First-principles data

r²SCAN+rVV10 run on CrBr2Cl (C2/m) finished: K0 = 21 GPa
HSE06 hybrid DFT run on C8H17ClF2N3O2P (P-1) finished: theoretical VBM–CBM gap = 5.34 eV
r²SCAN+rVV10 run on In2Se5(010) surface (Cc), top layer Se, then Se and Se, from the bulk band edges finished: conduction band minimum below the vacuum level = 4.01 eV
r2SCAN meta-GGA run on MgAgAs-type LuAuSn finished: modulus of elasticity in shear = 49.8 GPa, Young modulus = 127 GPa, Poisson's coefficient ν = 0.28, density = 11.3 g/cm3, bulk modulus B = 95.7 GPa, universal anisotropy index A^U = 0.15
r2SCAN meta-GGA run on FeCoNiAl (F-43m) finished: elastic stiffness constant C11 = 244 GPa, elastic stiffness constant C12 = 152 GPa, elastic stiffness constant C44 = 150 GPa
r2SCAN meta-GGA run on Zr2Ti5Co2Pd (P4/mbm) finished: formation energy = -0.26 eV per atom
r2SCAN meta-GGA run on Sr2ZnWO6 (Fm-3m) finished: O NQR frequency ν_NQR (highest line) = 0.365 MHz
an independent-particle absorption spectrum (r²SCAN+rVV10, shifted to HSE06's gap) run on KIn3S5 (R32) finished: threshold energy hν for an absorption coefficient of 1 per micron = 2.90 eV, long-wavelength birefringence in the independent-particle approximation = 0.016, spread of the absorption onset energy E_onset between polarisations = 0.03 eV, independent-particle refractive index in the long-wavelength limit = 2.19, high-frequency dielectric constant ε∞ in the independent-particle approximation = 4.78, theoretical offset of the absorption edge above Eg = 0.07 eV
BLYP run on cubic antimony(III) oxide finished: theoretical VBM–CBM gap = 3.54 eV [observed: band gap = 4.2 eV (senarmontite)]
PBE0 run on Ca5Sc2O8 (C2/m) finished: theoretical Eg^dir = 6.32 eV, density = 3.38 g/cm3, ΔE vs. competing phases = 33 meV/atom
vdW-DF3-opt2 run on PbCd2STe2 (P3m1), neutral lead vacancy (VPb), 24-atom host supercell, chemical potentials taken from the elemental phases (remark: doubtful: it includes the strain energy of another functional's geometry) finished: energy of formation = 2.08 eV
r²SCAN+rVV10 run on ScInTe3 (Cmc2_1) finished: average QTAIM atomic volume of Sc = 12.0 Å³, average QTAIM atomic volume of In = 23.6 Å³, average QTAIM atomic volume of Te = 43.2 Å³
r2SCAN meta-GGA run on Y4CN (Imma) finished: lightness in the CIE L*a*b* color space = 69, color coordinate a* = -5, b* (CIELAB color) = 22, C* (CIELAB color) = 22
r²SCAN with spin–orbit coupling run on Ni2Pd3Pt3 (Immm) finished: hardness parameter κ = 2.07, theoretical (BH)_max = 34 kJ/m³, magnetization due to electron spin = 0.41 T
r²SCAN+rVV10 with HSE06 band edges run on monoclinic La2Si2O7(011) on top of columbite-type CaNb2O6(110) finished: valence band step from CaNb2O6 to La2Si2O7 = 1.38 eV, conduction band step from CaNb2O6 to La2Si2O7 = 3.05 eV
r²SCAN+rVV10 run on La2MgN2I2 (I4/mmm) finished: average QTAIM atomic volume of La = 20.9 Å³, average QTAIM atomic volume of Mg = 5.1 Å³, average QTAIM atomic volume of N = 15.9 Å³, average QTAIM atomic volume of I = 44.8 Å³